{"formula": "m-HfO₂", "case": "Mg-S pair (Mg_Hf–S_O)", "xc": "hybrid DFT (HSE06)", "transition level above valence band (+2/0) [eV]": 2.53, "transition level below conduction band (+2/0) [eV]": 3.16, "transition level above valence band (0/-2) [eV]": 2.60, "transition level below conduction band (0/-2) [eV]": 3.09}
{"formula": "RhPSe", "sg": "P213", "case": "Br on Se's site", "xc": "DD-RSH-CAM", "remark": "further charges may be stable", "transition level above valence band (+1/0) [eV]": 1.64, "transition level below conduction band (+1/0) [eV]": 0.02}
{"formula": "Al2Se3", "sg": "Cc", "case": "F on Se's site, site 4a at 0.2 0.09 0.63", "xc": "r2SCAN with HSE06 band edges", "transition level above valence band (+1/0) [eV]": 1.81, "transition level below conduction band (+1/0) [eV]": 1.08, "transition level above valence band (0/-1) [eV]": 1.93, "transition level below conduction band (0/-1) [eV]": 0.96}
{"formula": "non-crystalline O₇₁.₄₃Ta₂₈.₅₇", "case": "O vacancy (V_O), mean across sites", "xc": "DFT (r2SCAN)", "remark": "the same calculation in HSE06 failed its lab check; a learned potential made the glass", "transition level above valence band (+2/+1) [eV]": 3.56, "transition level above valence band (+1/0) [eV]": 3.43, "transition level above valence band (0/-1) [eV]": 3.89, "transition level above valence band (-1/-2) [eV]": 3.76, "transition level above valence band (+2/0) [eV]": 3.50, "transition level above valence band (+1/-1) [eV]": 3.66}
{"formula": "Hg₂(AsO₄)F", "sg": "C2/c, no. 15", "case": "substitutional N on the O site (N_O), 8f (0.2, 0.34, 0.68)", "xc": "hybrid DFT (HSE06)", "transition level above valence band (0/-1) [eV]": 1.47, "transition level below conduction band (0/-1) [eV]": 0.74}
{"formula": "Ga₅As₃Se₃", "sg": "Pmm2, no. 25", "case": "Se on the As site (Se_As), 2g (0, 0.17, 0.76)", "xc": "r2SCAN+rVV10 with HSE06 band edges", "transition level above valence band (+1/0) [eV]": 1.46, "transition level below conduction band (+1/0) [eV]": 0.01}
{"formula": "InGaZnO4", "sg": "P2/m", "case": "N on O's site next to Zn on Ga's site, an ordered alloy", "xc": "DFT (r2SCAN)", "remark": "N_O–Zn_Ga(+3) may not be converged; the host may rearrange around N_O–Zn_Ga(+2)", "transition level above valence band (+3/+2) [eV]": 0.19}
{"formula": "ZrO2", "sg": "P42/nmc", "case": "interstitial Cu", "xc": "hybrid DFT (HSE06)", "remark": "further charges may be stable", "transition level above valence band (+3/+2) [eV]": 1.04, "transition level below conduction band (+3/+2) [eV]": 4.68, "transition level above valence band (+2/+1) [eV]": 2.28, "transition level below conduction band (+2/+1) [eV]": 3.43, "transition level above valence band (+1/-1) [eV]": 5.12, "transition level below conduction band (+1/-1) [eV]": 0.60}
{"formula": "Si2N2O", "sg": "Cmc21", "case": "N vacancy", "xc": "PBE0", "remark": "v_N can rearrange into a lower defect; at or just beyond a band edge in HSE06", "transition level above valence band (-2/-3) [eV]": 7.13, "transition level below conduction band (-2/-3) [eV]": 0.23}
{"formula": "CdZnS₂", "sg": "Pmc2₁, no. 26", "case": "substitutional In on the Cd site (In_Cd)", "xc": "DD-RSH-CAM", "remark": "further charges may be stable", "transition level above valence band (+1/0) [eV]": 3.22, "transition level below conduction band (+1/0) [eV]": 0.03}
{"formula": "La₂CuGaSe₅", "sg": "Cmc2₁, no. 36", "case": "Ga on the La site (Ga_La), position 4a, x/a = 0, y/b = 0.12, z/c = 0", "xc": "hybrid DFT (HSE06)", "remark": "further charges may be stable", "transition level above valence band (0/-1) [eV]": 1.25, "transition level below conduction band (0/-1) [eV]": 0.15, "transition level above valence band (-1/-2) [eV]": 1.33, "transition level below conduction band (-1/-2) [eV]": 0.07}
{"formula": "non-crystalline Al₄₀O₆₀", "case": "electrons trapped by the film itself, mean across sites", "xc": "hybrid DFT (HSE06)", "remark": "this method failed its lab check; a learned potential made the glass", "transition level above valence band (-1/-2) [eV]": 4.94, "transition level below conduction band (-1/-2) [eV]": 0.52, "transition level above valence band (0/-2) [eV]": 5.35, "transition level below conduction band (0/-2) [eV]": 0.11}
{"formula": "beta-MgMoO4", "sg": "C2/m", "case": "interstitial Mo", "xc": "r2SCAN with HSE06 band edges", "transition level above valence band (+5/+4) [eV]": 0.72, "transition level below conduction band (+5/+4) [eV]": 4.47, "transition level above valence band (+4/+3) [eV]": 1.48, "transition level below conduction band (+4/+3) [eV]": 3.71}
{"formula": "BiCuOSe", "sg": "P4/nmm, no. 129", "case": "substitutional Ni on the Cu site (Ni_Cu)", "xc": "r2SCAN with HSE06 band edges", "transition level above valence band (+1/0) [eV]": 0.88, "transition level below conduction band (+1/0) [eV]": 0.25, "transition level above valence band (0/-1) [eV]": 1.08, "transition level below conduction band (0/-1) [eV]": 0.05}
{"formula": "α-Zn₂V₂O₇", "case": "substitutional Mn on the Zn site (Mn_Zn)", "xc": "hybrid DFT (HSE06)", "transition level above valence band (+2/+1) [eV]": 0.42, "transition level below conduction band (+2/+1) [eV]": 3.62, "transition level above valence band (+1/0) [eV]": 2.20, "transition level below conduction band (+1/0) [eV]": 1.83}
{"formula": "Ti2Rh2SbAs", "sg": "Pm", "case": "N on As's site, site 1a at 0.25 0 0.24", "xc": "r2SCAN with HSE06 band edges", "transition level above valence band (0/-1) [eV]": 0.31, "transition level below conduction band (0/-1) [eV]": 1.19, "transition level above valence band (-1/-2) [eV]": 0.80, "transition level below conduction band (-1/-2) [eV]": 0.70, "transition level above valence band (-2/-3) [eV]": 0.93, "transition level below conduction band (-2/-3) [eV]": 0.56}
{"formula": "SrCaZnP₂", "sg": "Cmc2₁, no. 36", "case": "substitutional Li on the Zn site (Li_Zn)", "xc": "hybrid DFT (HSE06)", "transition level above valence band (0/-1) [eV]": 0.02, "transition level below conduction band (0/-1) [eV]": 0.98}
{"formula": "zinc-blende GaAs", "sg": "F-43m, no. 216", "case": "As on the Ga site (As_Ga)", "xc": "hybrid DFT (HSE06)", "transition level above valence band (+2/+1) [eV]": 0.49, "transition level below conduction band (+2/+1) [eV]": 0.86, "transition level above valence band (+1/0) [eV]": 0.85, "transition level below conduction band (+1/0) [eV]": 0.49}
{"formula": "Sr₃Al₂P₄", "sg": "C2/c, no. 15", "case": "P vacancy (V_P), 8f (0.16, 0.08, 0.58)", "xc": "r2SCAN with HSE06 band edges", "transition level above valence band (+3/+2) [eV]": 0.26, "transition level below conduction band (+3/+2) [eV]": 1.72, "transition level above valence band (+2/+1) [eV]": 0.49, "transition level below conduction band (+2/+1) [eV]": 1.49, "transition level above valence band (+1/0) [eV]": 1.48, "transition level below conduction band (+1/0) [eV]": 0.49}
{"formula": "Ca₃SiO", "sg": "Pnma, no. 62", "case": "substitutional La on the Ca site (La_Ca), multiplicity 4, Wyckoff letter c, fractional position -0.0, 0.25, 0.04", "xc": "hybrid DFT (HSE06)", "remark": "further charges may be stable", "transition level above valence band (+1/0) [eV]": 0.61, "transition level below conduction band (+1/0) [eV]": 0.00}
{"formula": "HfSiO4", "sg": "I41/amd", "case": "N on O's site next to Y on Hf's site", "xc": "DFT (r2SCAN)", "remark": "the host may rearrange around N_O–Y_Hf(+1)", "transition level above valence band (+1/0) [eV]": 0.45}
{"formula": "BaZn₃V₂O₈(OH)₂", "sg": "R-3m, no. 166", "case": "Zn vacancy (Vac_Zn)", "xc": "r2SCAN with HSE06 band edges", "remark": "By its imaginary polar vibration the perfect crystal would distort at 0 K, and these numbers are for the undistorted form", "transition level above valence band (+2/+1) [eV]": 0.24, "transition level below conduction band (+2/+1) [eV]": 4.42}
{"formula": "AgInS2", "sg": "Pna21", "case": "Mg on In's site", "xc": "r2SCAN with HSE06 band edges", "transition level above valence band (0/-1) [eV]": 0.11, "transition level below conduction band (0/-1) [eV]": 1.49}
{"formula": "hexagonal La₂O₃", "case": "Ge-N pair (Ge_La–N_O)", "xc": "hybrid DFT (HSE06)", "transition level above valence band (+3/+2) [eV]": 1.80, "transition level below conduction band (+3/+2) [eV]": 3.51, "transition level above valence band (+2/0) [eV]": 2.07, "transition level below conduction band (+2/0) [eV]": 3.23}
{"formula": "Zn3BeS4", "sg": "I-42m", "case": "Zn on S's site", "xc": "DD-RSH-CAM", "transition level above valence band (+2/+1) [eV]": 2.46, "transition level below conduction band (+2/+1) [eV]": 2.22, "transition level above valence band (+1/0) [eV]": 2.79, "transition level below conduction band (+1/0) [eV]": 1.89, "transition level above valence band (0/-1) [eV]": 3.43, "transition level below conduction band (0/-1) [eV]": 1.25}
{"formula": "K₃(SeO₄)F", "sg": "I4/mcm, no. 140", "case": "interstitial O (Oᵢ)", "xc": "DD-RSH-CAM", "transition level above valence band (-1/-2) [eV]": 7.23, "transition level below conduction band (-1/-2) [eV]": 2.37}
{"formula": "Sr₃AlP₃", "sg": "Cmce, no. 64", "case": "H interstitial (Hᵢ)", "xc": "hybrid DFT (HSE06)", "transition level above valence band (+1/-1) [eV]": 1.42, "transition level below conduction band (+1/-1) [eV]": 0.38}
{"formula": "MgCd₂Te₃", "sg": "Cc, no. 9", "case": "Te on the Cd site (Te_Cd), position 4a, x/a = 0.0, y/b = 0.42, z/c = 0.0", "xc": "r2SCAN+rVV10 with HSE06 band edges", "transition level above valence band (+2/+1) [eV]": 0.23, "transition level below conduction band (+2/+1) [eV]": 1.92, "transition level above valence band (+1/0) [eV]": 0.65, "transition level below conduction band (+1/0) [eV]": 1.50, "transition level above valence band (0/-1) [eV]": 1.46, "transition level below conduction band (0/-1) [eV]": 0.69}
{"formula": "Mg₂SnGeP₄", "sg": "I-4, no. 82", "case": "substitutional vanadium on the Sn site", "xc": "r2SCAN with HSE06 band edges", "transition level above valence band (+1/0) [eV]": 0.37, "transition level below conduction band (+1/0) [eV]": 1.90, "transition level above valence band (0/-1) [eV]": 1.14, "transition level below conduction band (0/-1) [eV]": 1.13}
{"formula": "La₃CuO₂S₃", "sg": "Pnma, no. 62", "case": "substitutional F on the S site (F_S), multiplicity 4, Wyckoff letter c, fractional position 0.09, 0.25, 0.43", "xc": "hybrid DFT (HSE06)", "transition level above valence band (+1/0) [eV]": 1.80, "transition level below conduction band (+1/0) [eV]": 0.03}
{"formula": "PtSnSe", "sg": "Pca2₁, no. 29", "case": "substitutional I on the Se site (I_Se)", "xc": "r2SCAN with HSE06 band edges", "remark": "further charges may be stable", "transition level above valence band (+1/0) [eV]": 0.64, "transition level below conduction band (+1/0) [eV]": 0.00}
{"formula": "double perovskite Ba₂YSbO₆", "case": "substitutional Mg on the Y site (Mg_Y)", "xc": "r2SCAN with HSE06 band edges", "transition level above valence band (0/-1) [eV]": 0.84, "transition level below conduction band (0/-1) [eV]": 4.89}